crystal & symmetry & case & functional & remark & result \\
\hline
orthorhombic Ca$_{3}$Ga$_{4}$O$_{9}$ & Cmm2, No. 35 & - & r²SCAN & - & E above hull 0.0 meV per atom; E$_{coh}$ per atom 5.27 eV/atom; density ρ 4.24 g/cc \\
tetragonal ScPd$_{4}$Au$_{4}$ & I4/mmm, No. 139 & - & r²SCAN & - & scandium electric field gradient (V$_{zz}$) 0.08 ×10²¹ V/m²; EFG asymmetry (Sc) 0.00; modulus of the scandium nuclear quadrupole coupling e²Qq/h 0.425 MHz; highest ν$_{NQR}$(Sc) 0.091 MHz; palladium electric field gradient (V$_{zz}$) 5.05 ×10²¹ V/m²; EFG asymmetry (Pd) 0.22 \\
monoclinic MnFe$_{3}$Te$_{4}$ & Cm, No. 8 & - & r²SCAN & - & E above hull 107 meV per atom; E$_{coh}$ per atom 3.43 eV/atom; density ρ 5.62 g/cc; formation enthalpy with spin-orbit coupling -0.137 eV/atom \\
rhombohedral CrRuFeGe & R3m, No. 160 & neutral iron on the chromium site (FeCr), 32-atom cell, from the pure elements & PBEsol & - & formation energy 0.09 eV \\
rhombohedral BaPbI & R-3m, No. 166 & - & MACE-MPA-0+D3(BJ) (machine-learned potential) & - & G$_{VRH}$ 6.71 GPa; Young's modulus (Voigt–Reuss–Hill average) 16.86 GPa; C$_{11}$ 29.31 GPa; C$_{12}$ 15.60 GPa; C$_{13}$ 6.19 GPa; C$_{33}$ 9.95 GPa \\
trigonal CaMn$_{2}$O$_{8}$ & P-3m1, No. 164 & - & DD-r²SCANH+SOC & - & calculated VBM–CBM gap 4.15 eV \\
triclinic Hf$_{15}$VO$_{32}$ & P1, No. 1 & - & r²SCAN & the magnetic order is undecided & maximum local magnetic moment 0.81 Bohr magnetons; J$_{s}$ 0.02 T; min(E$_{non}$-FM) − E$_{FM}$ 0.0 meV per magnetic atom \\
orthorhombic Sr$_{4}$InSnN$_{2}$ & Amm2, No. 38 & - & r²SCAN+rVV10 & - & unscreened Drude plasma frequency ħω_p 2.87 eV; minimum Drude plasma frequency over polarization directions 0.36 eV; energy of the lowest-lying plasmon 7.47 eV; fraction of incident sunlight absorbed by an opaque specimen 54 %; visible light transmittance of a 10 nm film 41 %; bandwidth of hyperbolic dispersion 1.56 eV \\
trigonal Cs$_{3}$AcTa$_{2}$O$_{8}$ & P-3m1, No. 164 & - & r²SCAN & - & E above hull 25 meV per atom; E$_{coh}$ per atom 6.04 eV/atom; density ρ 5.91 g/cc; formation enthalpy with spin-orbit coupling -2.876 eV/atom \\
trigonal Ca$_{2}$Ni$_{3}$CuSi$_{2}$ & P3m1, No. 156 & - & PET-OMat-S (machine-learned potential) & - & C$_{44}$ 20.48 GPa; Poisson's ratio (Voigt–Reuss–Hill average) 0.284; polycrystalline longitudinal elastic wave velocity v$_{l}$ 5.300 km s⁻¹; transverse acoustic velocity v$_{T}$ in polycrystalline form 2.913 km s⁻¹; elastic-constant Debye temperature T$_{D}$ 374.8 K \\
trigonal V$_{4}$CAs$_{2}$N & P-3m1, No. 164 & - & r²SCAN & - & interband contribution to ε$_{2}$ at 3 eV 15; interband contribution to ε$_{2}$ at 5 eV 12 \\
tetragonal In$_{2}$SnBi & P4/mmm, No. 123 & - & r²SCAN+rVV10 & - & bismuth electric field gradient (V$_{zz}$) -20.0 ×10²¹ V/m²; EFG asymmetry (Bi) 0.00; modulus of the bismuth nuclear quadrupole coupling e²Qq/h 204 MHz; highest ν$_{NQR}$(Bi) 34.0 MHz \\
InOBr on antimonene & - & - & r²SCAN+rVV10 with HSE06 band edges & - & ΔE$_{c}$ (InOBr relative to antimonene) -0.796 eV \\
Ag6F5 & C2/m & - & r²SCAN & - & perceptual lightness L* 51; color coordinate a* 3; CIE 1976 b* coordinate 14; CIELAB chroma 14 \\
orthorhombic ordered Hf$_{0.5}$Zr$_{1.5}$N & Cmmm, No. 65 & tin dopant on a hafnium site (SnHf), 1 in 4 & HSE06 & - & ΔE$_{sub}$ 3.11 eV \\
FePt5Ga2 & Cmmm & - & r²SCAN & - & iron electric field gradient (V$_{zz}$) 4.16 ×10²¹ V/m²; EFG asymmetry (Fe) 0.11; gallium electric field gradient (V$_{zz}$) -0.66 ×10²¹ V/m²; EFG asymmetry (Ga) 0.82; modulus of the gallium nuclear quadrupole coupling e²Qq/h 2.74 MHz; highest ν$_{NQR}$(Ga) 1.52 MHz \\
tetragonal Fr$_{2}$KNiF$_{6}$ & I4/mmm, No. 139 & - & r²SCAN+U shifted to the HSE06 gap & - & lowest photon energy with direct absorption coefficient α$_{dir}$ ≥ 1 μm⁻¹ 4.16 eV; calculated optical absorption onset relative to E$_{g}$ 1.06 eV; lowest photon energy with direct absorption coefficient α$_{dir}$ ≥ 10 μm⁻¹ 5.23 eV; direct absorption coefficient at 589 nm 0.00 per μm; maximum theoretical PV efficiency for a 0.5-micrometer-thick absorber (direct absorption only) 0.7 % \\
monoclinic CaZr$_{4}$O$_{9}$ & C2/m, No. 12 & - & r²SCAN & - & average Bader volume of Ca 12.8 Å³; average Bader volume of Zr 10.2 Å³; average Bader volume of O 13.4 Å³ \\
tetragonal SrPd$_{6}$As$_{2}$ & P4/mmm, No. 123 & - & r²SCAN & - & mean atomic volume 17.9 Å^3/atom \\
tetragonal PtInSi & P4/nmm, No. 129 & +1.5% uniaxial strain along [110], other dimensions held & vdW-DF2 & - & calculated VBM–CBM gap 0.00 eV \\
orthorhombic Ca$_{2}$ScO$_{3}$ & Immm, No. 71 & - & r²SCAN & - & bare plasma frequency ω$_{pl}$ 4.19 eV; root mean square (RMS) electron velocity on the Fermi surface 5.51 ×10⁵ m/s; resistivity–mean free path product (ρλ) 15.8 ×10⁻¹⁶ Ω m²; minimum unscreened plasma frequency 3.79 eV; ω$_{p}$,max 4.40 eV; resistivity × MFP along the best axis 14.8 ×10⁻¹⁶ Ω m² \\
orthorhombic GeB$_{4}$O$_{7}$ & Pmn2$_{1}$, No. 31 & - & r²SCAN & - & electron Fröhlich parameter α$_{e}$ 2.46; electron polaron stabilization energy 213 meV; electron polaron effective mass 1.5 mₑ; Fröhlich electron-phonon coupling parameter for holes 3.64; polaron binding energy for holes 321 meV; m* (hole polaron) 4.3 mₑ \\
orthorhombic KY(TeO$_{3}$)$_{2}$ & Pnma, No. 62 & on the r2SCAN structure & DD-RSH-CAM with spin-orbit coupling & - & calculated VBM–CBM gap 5.70 eV \\
monoclinic ordered Zr$_{0.5}$Ti$_{0.5}$Au$_{3}$ & C2/m, No. 12 & - & r²SCAN & - & calculated E$_{g}$ (with SOC) 0.00 eV \\